1. WOF4 (I4), interstitial F: r2SCAN+rVV10 with HSE06 band edges zero phonon line (hole capture at charge -1) 3.34 eV, relaxation energy (hole capture at charge -1) 1.54 eV, mean phonon energy (hole capture at charge -1) 33 meV, lower bound on the Huang Rhys factor (hole capture at charge -1) 47.1, classical barrier to nonradiative capture (hole capture at charge -1) 0.53 eV, emission peak if radiative (hole capture at charge -1) 1.80 eV
2. monoclinic Ge3As2P (C2/m, monoclinic): MACE-MPA-0+D3(BJ) (machine-learned potential) volume 22.2 Å³ per atom
3. Rb2LiVS4 (Fddd): r2SCAN+rVV10 calculated least direct gap 1.80 eV
4. (010)-oriented monoclinic Pb3S2Te surface (C2/c, monoclinic), 6.5 Å film: BLYP calculated band gap 0.00 eV